Simulation summary

Within r2SCAN, Np2Ba3N6 (I4/mmm) is found to have a total spin moment of 0.42 μB per formula unit.
TiNiSb (F-43m) was studied in r2SCAN, where its total spin moment equals 0.00 μB per formula unit.
MnFe2Zn (P4/mmm) was studied in PBEsol (remark: doubtful), where its total spin moment equals 0.76 μB per formula unit.
Nb4Ge3 (I222) was studied in r2SCAN, where its total spin moment equals 0.00 μB per formula unit.
K4Ca2Sb2Te (I4/mmm) was studied in r²SCAN+rVV10, where its total spin moment equals 0.00 μB per formula unit.
Al7In8Ag16BSe32 (I-4) was studied in HSEsol, where its total spin moment equals 0.00 μB per formula unit.
YbB6 (Pm-3m) was studied in LDA, where its total spin moment equals 0.00 μB per formula unit.
Within LDA, Co2Ru (C2/m) (remark: another spin order may be lower) is found to have a total spin moment of 2.06 μB per formula unit.
Tc3Si (C2/m) was studied in r2SCAN, where its total spin moment equals 0.00 μB per formula unit.
AlZr3 (Pm-3m) was studied in r²SCANh, where its total spin moment equals 0.00 μB per formula unit.
Within r2SCAN, GaFeVC (P-3m1) (remark: other calculations of this phase find no net moment) is found to have a total spin moment of 1.55 μB per formula unit.
Cu4BiAg2O8 (C2/m) was studied in r2SCAN (remark: the magnetic order is undecided), where its total spin moment equals 0.98 μB per formula unit.
Fe5Ge (P-3m1) was studied in optPBE-vdW, where its total spin moment equals 10.56 μB per formula unit.
Cs2SiN2 (C2/m) was studied in r²SCAN+rVV10, where its total spin moment equals 0.00 μB per formula unit.
TaTiAlO6 (Pc) was studied in r2SCAN, where its total spin moment equals 0.00 μB per formula unit.
CoLa2Ba2Te2O12 (R-3) was studied in HSE06 (remark: other calculations of this phase find no net moment), where its total spin moment equals 3.00 μB per formula unit.